DFT results

Compound; Symmetry; Functional; Result
TaVCr4Ga2; I4/mmm; MACE-MPA-0 (machine-learned potential); volume of the conventional unit cell (Z = 2) 221.0 Å³
α-SnSe; Pnma; DFT (LDA); unit-cell volume (Z = 4) 201.0 Å³
tetragonal Pb4CdTe5; #87; DFT (r2SCAN); "unit cell volume 670.8 Å³; number of formula units Z 2; volume per atom 33.54 Å³"
orthorhombic TlGaAl3As5; #44; DFT (r2SCAN); "volume of the unit cell 484.3 Å³; number of atoms in the cell 20"
orthorhombic Ba3SrZr2O8; #38; DFT-PBE; "volume of the conventional unit cell 481.7 Å³; number of formula units Z 2; volume per atom 17.20 Å³"
rhombohedral PbCdSeTe; #160; DFT-PBEsol; "unit cell volume (hexagonal axes, 12 atoms) 329.1 Å³; volume per atom 27.42 Å³"
monoclinic Sc4N2S3; #12; DFT (r2SCAN); unit cell volume (Z = 2) 313.9 Å³
triclinic C16H16N2O2; #2; r²SCAN+rVV10; unit-cell volume (Z = 2) 664.6 Å³
rhombohedral C5Si9; #160; PET-OMAD-S (machine-learned potential); "unit cell volume (hexagonal axes, 42 atoms) 515.3 Å³; volume per atom 12.27 Å³"
cubic BeTe; #216; hybrid DFT (HSE06); "cell volume V 178.9 Å³; number of formula units Z 4"
tetragonal SrCaZr2O6; #123; PBE+U; "unit cell volume 143.1 Å³; number of formula units Z 1"
monoclinic Na2In2S3Se; #5; r²SCAN+SOC; cell volume (16 atoms) 438.2 Å³
PbHfO3; P4mm; DFT (LDA); "volume of the conventional unit cell 68.45 Å³; number of atoms in the cell 5"
cubic RbTaF6; #225; DFT (r2SCAN); "unit-cell volume 841.9 Å³; number of atoms in the cell 32"
Ta5TiC3Si3; Cm; PET-OMAD-S (machine-learned potential); "unit cell volume 326.5 Å³; number of formula units Z 2"
tetragonal NaMgIn2; #123; DFT (r2SCAN); cell volume (Z = 1) 97.24 Å³
HBO2; P1; r²SCAN+rVV10; cell volume V (Z = 2) 62.08 Å³
orthorhombic NiB; #63; RPBE; "cell volume 66.08 Å³; number of atoms in the cell 8"
hexagonal ZnSe; -; DFT-PBE; cell volume V (Z = 2) 94.64 Å³
rhombohedral LaGaO3; #167; DFT-PBEsol; "volume of the unit cell (hexagonal axes, Z = 6) 351.1 Å³; volume per atom 11.70 Å³"
hcp Cu; #194; EAM (force field); "volume of the conventional unit cell 23.95 Å³; number of atoms in the cell 2"
monoclinic AgCu2AsSe3S; #8; MACE-MPA-0 (machine-learned potential); "conventional cell volume 361.7 Å³; number of formula units Z 2"
Na2In2GeSe6; Cc; DFT-PBEsol; conventional cell volume (Z = 4) 1256 Å³
orthorhombic PtNi7; #65; DFT-PBEsol; "unit-cell volume 176.6 Å³; number of atoms in the cell 16"